We ran optB88-vdW on WTaGe$_{2}$Si$_{2}$ [P4/mmm] and found that its conventional cell volume (6 atoms) is 91.91 Å³ and its volume per atom is 15.32 Å³.

We ran r²SCAN on CaPt$_{2}$Ge$_{2}$ [P4/nmm] and found that its conventional cell volume (10 atoms) is 187.8 Å³ and its volume per atom is 18.78 Å³.

When Ba$_{4}$Ag$_{2}$Mn$_{2}$O$_{2}$(AsO$_{3}$)(AsO$_{4}$)$_{3}$ [P1] is calculated with r2SCAN+U, the conventional cell volume (Z = 1) is 441.4 Å³.

When Al$_{4}$NAs$_{3}$ [R3m] is calculated with GGA-PBE, the conventional cell volume (hexagonal axes) is 481.6 Å³, the number of formula units Z is 3 and the volume per atom is 20.07 Å³.

When AgInGa$_{4}$S$_{4}$Se$_{4}$ [P$\bar{4}$2m] is calculated with optB88-vdW, the conventional cell volume (14 atoms) is 340.6 Å³.

When K$_{2}$TaBr$_{6}$ [Fm$\bar{3}$m] is calculated with MACE-MPA-0 (machine-learned potential), the conventional cell volume (36 atoms) is 1235 Å³ and the volume per atom is 34.32 Å³.

We ran r2SCANh on Ca$_{2}$RuH$_{4}$ [P4$_{2}$/mnm] and found that its conventional cell volume (Z = 2) is 175.7 Å³.

When natroxalate (NaCO2) is calculated with PET-OMAD-S (machine-learned potential), the conventional cell volume (16 atoms) is 190.7 Å³.

When Y$_{2}$AlTeSeBr$_{3}$Cl$_{2}$ [C2] is calculated with r²SCAN, the conventional cell volume is 1359 Å³ and the number of formula units Z is 4.

We ran PET-OMat-S (machine-learned potential) on calcium fluoride [Fm$\bar{3}$m] and found that its conventional cell volume is 167.9 Å³ and its number of atoms in the cell is 12.

We ran r2SCAN+U on cobaltkieserite (CoSO$_{4}$·H$_{2}$O) and found that its conventional cell volume (36 atoms) is 354.6 Å³.

When Zn$_{16}$CO$_{15}$ [Cm] is calculated with B3LYP, the conventional cell volume (64 atoms) is 791.7 Å³.